DFT-r2SCAN predicts that Zn7Au2Ag2 (Imm2, No. 44) has a spectral width of the hyperbolic regime of 0.00 eV and a mean imaginary part of the interband dielectric function from 800 to 2500 nm of 39.
DFT-r2SCAN gives ZnRh3Ca3 (Cmcm, No. 63) a spectral width of the hyperbolic regime of 0.00 eV and a mean imaginary part of the interband dielectric function from 800 to 2500 nm of 31.
DFT-r2SCAN gives RhMg2Ca8 (C2/m, No. 12) a spectral width of the hyperbolic regime of 0.00 eV and a mean imaginary part of the interband dielectric function from 800 to 2500 nm of 30.
DFT-r2SCAN gives Zn5Pt4Y2 (Fmmm, No. 69) a spectral width of the hyperbolic regime of 0.00 eV and a mean imaginary part of the interband dielectric function from 800 to 2500 nm of 36.
DFT-r2SCAN gives Mg3IrCu (Cmcm) a spectral width of the hyperbolic regime of 0.00 eV and a mean imaginary part of the interband dielectric function from 800 to 2500 nm of 42.
DFT-r2SCAN gives Zn2Cu5Ni5 (C2/m, No. 12) a spectral width of the hyperbolic regime of 0.00 eV and a mean imaginary part of the interband dielectric function from 800 to 2500 nm of 42.
DFT-r2SCAN predicts that Ga2Rh5HfY2 (P4/mbm, No. 127) has a spectral width of the hyperbolic regime of 0.00 eV and a mean imaginary part of the interband dielectric function from 800 to 2500 nm of 35.
DFT-r2SCAN gives Ga5Zn2Hf (C2/m, No. 12) a spectral width of the hyperbolic regime of 0.00 eV and a mean imaginary part of the interband dielectric function from 800 to 2500 nm of 49.